Computed values

- rhombohedral Mg$_2$Ga$_{13}$ [R$\bar{3}$m]: DFT (r2SCAN) plasma frequency ω$_p$ 4.62 eV, rms electron group velocity at E$_F$ 6.38 ×10⁵ m/s, electrical resistivity times electron MFP 16.1 ×10⁻¹⁶ Ω m², lowest plasma frequency ω$_p$ 3.83 eV, ħω_p (max) 4.97 eV, resistivity–mean free path product along the best axis 14.2 ×10⁻¹⁶ Ω m²
- brannerite-type copper metavanadate [C2/m]: hybrid DFT (HSE06) optical dielectric constant 5.14, refractive index (RI) 2.27, refractive index anisotropy (Δn) 0.190, R (below E$_g$) 0.150, electronic polarizability 13.7 Å³ per formula unit
- amorphous ZrO2, Pb on Zr's site, mean over sites, Fermi level at the valence band's top, against fcc Pb and ω-Zr: DFT (r2SCAN) (remark: the same calculation in HSE06 failed its lab check; a learned potential made the glass) formation energy for q = +1 8.37 eV, formation energy for q = 0 8.67 eV, formation energy for q = -1 10.90 eV, formation energy for q = -2 12.61 eV
- orthorhombic CdSnAsP [I2$_1$2$_1$2$_1$], missing Cd atom: r2SCAN+rVV10 with HSE06 band edges (remark: further charges may be stable) (2-/0) level relative to the valence band maximum 0.33 eV, (2-/0) level's depth below the conduction band minimum 0.41 eV
- orthorhombic Ba(OH)$_2$·H$_2$O [Pmc2$_1$], electrons as charge carriers: r2SCAN+SOC Seebeck coefficient at room temperature and a carrier concentration of 1e+18 cm⁻³ -408 μV K⁻¹, Seebeck coefficient at room temperature and a carrier concentration of 1e+19 cm⁻³ -217 μV K⁻¹, Seebeck coefficient at room temperature and a carrier concentration of 1e+20 cm⁻³ -71 μV K⁻¹
- tetragonal ZrTa$_2$Fe$_3$ [P4/mmm]: WC density of states within about 0.2 eV of the Fermi energy 0.762 states/eV per atom, spin polarization P close to the Fermi level 62.00 %, maximum spin magnetic moment on a single atom 0.936 Bohr magnetons
- Ba4Ag4Si2Te9 [Pbam]: r2SCAN+rVV10 average Bader charge of Ag 0.14 e, average Bader charge of Ba 1.42 e, average Bader charge of Si 0.70 e, average Bader charge of Te -0.85 e
- trigonal NaTl$_3$Cr$_2$O$_8$ [P$\bar{3}$m1]: hybrid DFT (HSE06) calculated electronic band gap 3.32 eV
- amorphous Si71P18Ca11 oxide: r2SCAN+rVV10 (remark: a learned potential made the glass) high-frequency dielectric constant 2.26, static dielectric constant ε$_0$ 5.00
- gallium(III) nitride, Mg–C defect pair (Mg$_\text{Ga}$–C$_\text{Ga}$): DFT (r2SCAN) ΔE relative to the closest pair (lowest found, q = 0, d = 4.5 Å) 0.37 eV
- melilite-type Ba$_2$FeGe$_2$O$_7$: r2SCAN+U formation energy relative to the convex hull 0.0 meV per atom, mass per unit volume 4.90 g/cm3
- crystalline WZr gate on a-Al$_2$O$_3$, with 4.5 interfacial O atoms per nm²: r2SCAN with HSE06 band edges (remark: a learned potential made the glass; doubtful) Schottky barrier Φ$_p$ 4.674 eV
- tetragonal ScPtGa$_5$ [P4/mmm]: DFT (r2SCAN) average Bader charge of Sc 1.44 e, average Bader charge of Pt -1.42 e, average Bader charge of Ga 0.00 e
- green phase Y211: r2SCAN+SOC magnetic anisotropy energy (MAE) 0.10 meV per magnetic atom
- orthorhombic TaAsSe [Immm]: r2SCAN+rVV10 K$_0$ 128 GPa
- Mo$_3$Si deposited on Si(110), with interfacial B: DFT (r2SCAN) γ$_{int}$ 1.22 J m-2
- InGa2N3 [Cmc21]: DFT (r2SCAN) Ga–N nearest-neighbor distance 1.95 Å, In–N nearest-neighbor distance 2.16 Å
- A-lanthana: PBE0@PBE calculated electronic band gap 6.44 eV; vs measured: band gap 5.9 eV
- monoclinic Ge$_3$Te$_2$Se [C2/m], electrons as charge carriers: r2SCAN+SOC (remark: The undoped crystal's own electrons and holes change the coefficient by 10 μV/K or more up to 10¹⁸ per cm³ at 300 K, up to 10¹⁹ at 600 K and up to 10²⁰ at 900 K, and the second set's often at heavier doping and lower temperature too. Those values, of which some even have their sign reversed, hang on the gap, and on giving electrons and holes the same relaxation time. r2SCAN usually makes a gap too narrow. HSE06 gives these bands a gap of 0.31 eV) Seebeck coefficient at room temperature and a carrier concentration of 1e+18 cm⁻³ -205 μV K⁻¹, Seebeck coefficient at room temperature and a carrier concentration of 1e+19 cm⁻³ -222 μV K⁻¹, Seebeck coefficient at room temperature and a carrier concentration of 1e+20 cm⁻³ -134 μV K⁻¹, Seebeck coefficient at room temperature and a carrier concentration of 1e+21 cm⁻³ -62 μV K⁻¹
- trigonal Nb$_3$Ti$_2$Mo$_4$ [P$\bar{3}$m1]: DFT-PBEsol (remark: doubtful) density of states within about 0.2 eV of the Fermi energy 1.010 states/eV per atom
- monoclinic ScNb$_2$O$_6$ [P2$_1$/c], neutral missing O atom, 4e site (0.44, 0.2, 0.64), under O-rich conditions: DFT (r2SCAN) E$_f$ 5.47 eV
- hexagonal Zr$_4$AuC$_2$As [P$\bar{6}$m2]: DFT (r2SCAN) unscreened Drude plasma energy 3.13 eV, lowest principal unscreened plasma frequency 1.51 eV, ħω of the lowest plasmon 17.04 eV, solar-weighted absorptance of an optically thick sample 47 %, light transmittance τ$_v$ of a 10 nm layer 38 %, hyperbolic window width 0.00 eV
- SrLaAgIn [F-43m]: WC average volume per atom 29.0 A^3/atom
- SrLaCuGaO5 [Cm], at 300 K: DFT (r2SCAN) 50% quantile of the κ$_L$-weighted phonon frequency distribution for a 100 nm grain size 61 cm⁻¹, 90% quantile of the κ$_L$-weighted phonon frequency distribution for a 100 nm grain size 340 cm⁻¹
- CaZnFe(AsO4)2(O2) [P-1]: r2SCAN+U K 63.1 GPa
- Ca2MgPt4Sb3 [P-4m2]: DFT (r2SCAN) reflectance (λ = 450 nm) 37 %, reflectance (λ = 550 nm) 49 %, reflectance (λ = 633 nm) 48 %, reflectance (λ = 650 nm) 49 %
- ullmannite-type IrSbSe, hole carriers: HSE06+SOC Seebeck coefficient at room temperature and a carrier concentration of 1e+18 cm⁻³ 528 μV K⁻¹, Seebeck coefficient at room temperature and a carrier concentration of 1e+19 cm⁻³ 332 μV K⁻¹, Seebeck coefficient at room temperature and a carrier concentration of 1e+20 cm⁻³ 154 μV K⁻¹, Seebeck coefficient at room temperature and a carrier concentration of 1e+21 cm⁻³ 54 μV K⁻¹
- orthorhombic BaSrSb$_2$O$_4$Cl$_2$ [Amm2]: GAM low-frequency dielectric constant 14.2
- Mo2C, (11-20) film, about 10 Å thick, with W for the outermost Mo: hybrid DFT (HSE06) WF 4.22 eV
- CoFePdNi [P2/m]: WC density of states within about 0.2 eV of the Fermi energy 0.841 states/eV per atom, Fermi-surface average of v$_F$ 3.123 10⁵ m/s, spin polarization P close to the Fermi level -66.58 %, maximum spin magnetic moment on a single atom 2.805 Bohr magnetons
- triclinic CuCdGe$_3$As$_5$ [P1], temperature: 300: Boltzmann equation in r2SCAN+rVV10 (remark: without scattering by electrons) average lattice thermal conductivity at room temperature (r2SCAN+rVV10) 7.9 W/(m K), lattice thermal conductivity along the least conductive direction at room temperature (BTE, r2SCAN) 7.64 W/(m K), anisotropy factor κ$_{lat}$(max)/κ$_{lat}$(min) at room temperature from the BTE with the r2SCAN meta-GGA 1.08
- monoclinic YBS$_3$O$_{12}$ [C2/c], Be-on-B substitution: r2SCAN with HSE06 band edges (remark: further charges may be stable) acceptor ionization energy (-/0) 1.90 eV, (-/0) level's depth below the conduction band minimum 5.66 eV